First-principles data

With r2SCAN meta-GGA, we obtain for CaRh₂GaGe (#107) a 4s orbital population per Ge atom (occupied states) of 1.4, a DOS-weighted average of E − E_F over occupied Ge 4s states of -9.22 eV, a 4p orbital population per Ge atom (occupied states) of 2.9 and a DOS-weighted average of E − E_F over occupied Ge 4p states of -3.46 eV.
Calculations on PaTc2Al (P4/mmm) with r2SCAN meta-GGA yield a 6d orbital population per Pa atom (occupied states) of 3.3, a DOS-weighted average of E − E_F over occupied Pa 6d states of -3.05 eV, a 5f orbital population per Pa atom (occupied states) of 1.8, a DOS-weighted average of E − E_F over occupied Pa 5f states of -1.52 eV, a 4d orbital population per Tc atom (occupied states) of 6.1 and a DOS-weighted average of E − E_F over occupied Tc 4d states of -2.03 eV.
Calculations on NaGeS₂ (#10) with r2SCAN meta-GGA yield a 4s orbital population per Ge atom (occupied states) of 1.3, a mean energy of the filled germanium 4s states measured from the valence band edge of -9.56 eV, a 4p orbital population per Ge atom (occupied states) of 2.3, a 3p orbital population per S atom (occupied states) of 4.7 and a mean energy of the filled sulfur 3p states measured from the valence band edge of -2.28 eV.
Calculations on Sr6PbO8 (Fm-3m) with r2SCAN meta-GGA yield a 6s orbital population per Pb atom (occupied states) of 1.0, a mean energy of the filled lead 6s states measured from the valence band edge of -6.08 eV, a 6p orbital population per Pb atom (occupied states) of 1.0, a mean energy of the filled lead 6p states measured from the valence band edge of -2.36 eV, a 2p orbital population per O atom (occupied states) of 5.3 and a mean energy of the filled oxygen 2p states measured from the valence band edge of -0.85 eV.
Calculations on CsTlSc2S4 (P-6m2) with r2SCAN meta-GGA yield a 5p orbital population per Cs atom (occupied states) of 5.9, a mean energy of the filled cesium 5p states measured from the valence band edge of -9.07 eV, a 6s orbital population per Tl atom (occupied states) of 1.8, a mean energy of the filled thallium 6s states measured from the valence band edge of -4.46 eV, a 6p orbital population per Tl atom (occupied states) of 0.9 and a 3d orbital population per Sc atom (occupied states) of 1.6.
With r2SCAN meta-GGA, we obtain for YMgInSn (#47) a 5s orbital population per Sn atom (occupied states) of 1.4, a DOS-weighted average of E − E_F over occupied Sn 5s states of -7.62 eV, a 5p orbital population per Sn atom (occupied states) of 3.0 and a DOS-weighted average of E − E_F over occupied Sn 5p states of -2.85 eV.
With r2SCAN+rVV10, we obtain for In₃SnS₆ (#11) a 5s orbital population per In atom (occupied states) of 0.9, a DOS-weighted average of E − E_F over occupied In 5s states of -6.38 eV, a 5p orbital population per In atom (occupied states) of 1.5, a 5s orbital population per Sn atom (occupied states) of 1.6, a DOS-weighted average of E − E_F over occupied Sn 5s states of -6.17 eV and a 5p orbital population per Sn atom (occupied states) of 1.8.
With r2SCAN+rVV10, we obtain for BaCu₂SnSeS₃ (#1) a 5p orbital population per Sn atom (occupied states) of 2.0, a 4p orbital population per Se atom (occupied states) of 4.8, a mean energy of the filled selenium 4p states measured from the valence band edge of -2.73 eV, a 3p orbital population per S atom (occupied states) of 4.9 and a mean energy of the filled sulfur 3p states measured from the valence band edge of -3.43 eV.
With r2SCAN meta-GGA, we obtain for Mo₂Mn₄Zn₃C₃ (#15) a 2p orbital population per C atom (occupied states) of 3.4 and a DOS-weighted average of E − E_F over occupied C 2p states of -5.05 eV.
With r2SCAN meta-GGA, we obtain for InGa₆ (#125) a 5s orbital population per In atom (occupied states) of 1.3, a DOS-weighted average of E − E_F over occupied In 5s states of -3.90 eV, a 5p orbital population per In atom (occupied states) of 1.3, a DOS-weighted average of E − E_F over occupied In 5p states of -4.26 eV, a 4s orbital population per Ga atom (occupied states) of 1.1 and a DOS-weighted average of E − E_F over occupied Ga 4s states of -5.73 eV.
Calculations on CuGe₁₃Si₁₇P (#6) with r2SCAN meta-GGA yield a 3d orbital population per Cu atom (occupied states) of 9.7, a DOS-weighted average of E − E_F over occupied Cu 3d states of -3.51 eV, a 4s orbital population per Ge atom (occupied states) of 1.3, a DOS-weighted average of E − E_F over occupied Ge 4s states of -9.43 eV, a 4p orbital population per Ge atom (occupied states) of 2.7 and a DOS-weighted average of E − E_F over occupied Ge 4p states of -3.84 eV.
Calculations on LaAg₅Se₄ (#71) with r2SCAN meta-GGA yield a 4d orbital population per Ag atom (occupied states) of 9.9, a DOS-weighted average of E − E_F over occupied Ag 4d states of -3.99 eV, a 5d orbital population per La atom (occupied states) of 1.8, a 4f orbital population per La atom (occupied states) of 0.2, a DOS-weighted average of E − E_F over occupied La 4f states of -1.52 eV and a 4p orbital population per Se atom (occupied states) of 4.8.
Calculations on TiNb (#11) with r2SCAN meta-GGA yield a 3d orbital population per Ti atom (occupied states) of 2.8, a DOS-weighted average of E − E_F over occupied Ti 3d states of -1.17 eV, a 4d orbital population per Nb atom (occupied states) of 4.5 and a DOS-weighted average of E − E_F over occupied Nb 4d states of -1.55 eV.
With r2SCAN meta-GGA, we obtain for fcc cesium a 5p orbital population per Cs atom (occupied states) of 6.0 and a DOS-weighted average of E − E_F over occupied Cs 5p states of -11.28 eV.
With r2SCAN+rVV10, we obtain for Ta2WSe2S4 (P3m1) a 5d orbital population per Ta atom (occupied states) of 3.8, a 5d orbital population per W atom (occupied states) of 5.0, a DOS-weighted average of E − E_F over occupied W 5d states of -2.82 eV, a 4p orbital population per Se atom (occupied states) of 4.2, a DOS-weighted average of E − E_F over occupied Se 4p states of -3.34 eV and a 3p orbital population per S atom (occupied states) of 4.4.
With r2SCAN meta-GGA, we obtain for Ta₂V₃Fe (#166) a 5d orbital population per Ta atom (occupied states) of 4.0, a DOS-weighted average of E − E_F over occupied Ta 5d states of -2.07 eV, a 3d orbital population per V atom (occupied states) of 4.0, a DOS-weighted average of E − E_F over occupied V 3d states of -1.78 eV, a 3d orbital population per Fe atom (occupied states) of 6.8 and a DOS-weighted average of E − E_F over occupied Fe 3d states of -2.44 eV.
With r2SCAN+rVV10, we obtain for BiSnS₂Cl (#12) a 6s orbital population per Bi atom (occupied states) of 1.9, a mean energy of the filled bismuth 6s states measured from the valence band edge of -11.06 eV, a 6p orbital population per Bi atom (occupied states) of 2.2, a 5s orbital population per Sn atom (occupied states) of 1.9, a mean energy of the filled tin 5s states measured from the valence band edge of -5.59 eV and a 5p orbital population per Sn atom (occupied states) of 1.5.
Calculations on BeZnGe₂As₄ (#121) with r2SCAN meta-GGA yield a 3d orbital population per Zn atom (occupied states) of 10, a mean energy of the filled zinc 3d states measured from the valence band edge of -7.04 eV, a 4s orbital population per Ge atom (occupied states) of 1.3, a mean energy of the filled germanium 4s states measured from the valence band edge of -9.45 eV, a 4p orbital population per Ge atom (occupied states) of 2.4 and a 4s orbital population per As atom (occupied states) of 1.5.
Calculations on LaCo2B6 (Immm) with r2SCAN meta-GGA yield a 2p orbital population per B atom (occupied states) of 2.5 and a DOS-weighted average of E − E_F over occupied B 2p states of -5.13 eV.
Calculations on CsCo₂SbBr₈ (#148) with r2SCAN+U+rVV10 yield a 5p orbital population per Sb atom (occupied states) of 2.1, a 4p orbital population per Br atom (occupied states) of 5.5 and a mean energy of the filled bromine 4p states measured from the valence band edge of -1.90 eV.
With r2SCAN+U, we obtain for Ce₂AcUO₈ (#47) a 5f orbital population per Ac atom (occupied states) of 0.5, a mean energy of the filled actinium 5f states measured from the valence band edge of -2.61 eV, a 6d orbital population per U atom (occupied states) of 1.5, a mean energy of the filled uranium 6d states measured from the valence band edge of -4.30 eV, a 5f orbital population per U atom (occupied states) of 2.5 and a mean energy of the filled uranium 5f states measured from the valence band edge of -1.89 eV.
With r2SCAN+rVV10, we obtain for Cs3HICl (P21/m) a 3p orbital population per Cl atom (occupied states) of 5.8 and a mean energy of the filled chlorine 3p states measured from the valence band edge of -2.91 eV.
Calculations on KAgSe (#194) with r2SCAN+rVV10 yield a 3p orbital population per K atom (occupied states) of 6.0, a mean energy of the filled potassium 3p states measured from the valence band edge of -14.13 eV, a 4d orbital population per Ag atom (occupied states) of 9.8, a mean energy of the filled silver 4d states measured from the valence band edge of -4.13 eV, a 4p orbital population per Se atom (occupied states) of 5.1 and a mean energy of the filled selenium 4p states measured from the valence band edge of -2.51 eV.
With r2SCAN meta-GGA, we obtain for LaRhPtGa2 (P4/nmm) a 5d orbital population per La atom (occupied states) of 2.0, a DOS-weighted average of E − E_F over occupied La 5d states of -2.80 eV, a 4f orbital population per La atom (occupied states) of 0.2, a DOS-weighted average of E − E_F over occupied La 4f states of -2.00 eV, a 4d orbital population per Rh atom (occupied states) of 8.4 and a DOS-weighted average of E − E_F over occupied Rh 4d states of -2.49 eV.
With r2SCAN+rVV10, we obtain for Bi₂OSe₂ (#36) a 4p orbital population per Se atom (occupied states) of 4.6 and a mean energy of the filled selenium 4p states measured from the valence band edge of -2.11 eV.
With r2SCAN meta-GGA, we obtain for Mg₄RhAu (#12) a 4d orbital population per Rh atom (occupied states) of 9.0, a DOS-weighted average of E − E_F over occupied Rh 4d states of -2.16 eV, a 5d orbital population per Au atom (occupied states) of 9.8 and a DOS-weighted average of E − E_F over occupied Au 5d states of -5.21 eV.
Calculations on VPd₂Pt₈ (#12) with r2SCAN meta-GGA yield a 3d orbital population per V atom (occupied states) of 3.7, a DOS-weighted average of E − E_F over occupied V 3d states of -2.73 eV, a 4d orbital population per Pd atom (occupied states) of 9.3, a DOS-weighted average of E − E_F over occupied Pd 4d states of -2.80 eV, a 5d orbital population per Pt atom (occupied states) of 8.9 and a DOS-weighted average of E − E_F over occupied Pt 5d states of -3.59 eV.
Calculations on Ca₂Pt₄AgGe₃ (#115) with r2SCAN meta-GGA yield a 4p orbital population per Ge atom (occupied states) of 3.1 and a DOS-weighted average of E − E_F over occupied Ge 4p states of -3.95 eV.
Calculations on La₃Au₈In₃ (#71) with r2SCAN meta-GGA yield a 5d orbital population per La atom (occupied states) of 2.1, a DOS-weighted average of E − E_F over occupied La 5d states of -2.77 eV, a 4f orbital population per La atom (occupied states) of 0.2, a DOS-weighted average of E − E_F over occupied La 4f states of -2.10 eV, a 5d orbital population per Au atom (occupied states) of 9.6 and a DOS-weighted average of E − E_F over occupied Au 5d states of -4.71 eV.
With r2SCAN meta-GGA, we obtain for rubidium rhodizonate (#12) a 4p orbital population per Rb atom (occupied states) of 6.0, a mean energy of the filled rubidium 4p states measured from the valence band edge of -9.47 eV, a 2p orbital population per C atom (occupied states) of 2.0, a mean energy of the filled carbon 2p states measured from the valence band edge of -6.13 eV, a 2p orbital population per O atom (occupied states) of 4.6 and a mean energy of the filled oxygen 2p states measured from the valence band edge of -3.81 eV.
With r2SCAN+U, we obtain for Ba₂Ni₂ClF₇ (#11) a 2p orbital population per F atom (occupied states) of 5.8 and a mean energy of the filled fluorine 2p states measured from the valence band edge of -2.58 eV.
With r2SCAN meta-GGA, we obtain for Ca₂LaPd (#63) a 5d orbital population per La atom (occupied states) of 2.5, a DOS-weighted average of E − E_F over occupied La 5d states of -1.32 eV, a 4f orbital population per La atom (occupied states) of 0.1, a DOS-weighted average of E − E_F over occupied La 4f states of -2.13 eV, a 4d orbital population per Pd atom (occupied states) of 9.4 and a DOS-weighted average of E − E_F over occupied Pd 4d states of -3.40 eV.